Within r2SCAN, PuPdPt2 (P4/mmm) is found to have an avg. Bader vol. (Pu) of 16.7 Å3, an avg. Bader vol. (Pd) of 16.1 Å3 and an avg. Bader vol. (Pt) of 18.9 Å3.

Within r2SCAN, NbPd2Pt (Pmmn) is found to have an avg. Bader vol. (Nb) of 12.4 Å3, an avg. Bader vol. (Pd) of 15.6 Å3 and an avg. Bader vol. (Pt) of 18.2 Å3.